DFT results

HSE06@PBE run on AlPO4 [I-4], +2% biaxial strain in the (001) plane finished: computed minimum direct band gap = 7.560 eV
LDA run on antifluorite Li2Se, (111)-plane biaxial strain: -2% finished: computed minimum direct band gap = 3.380 eV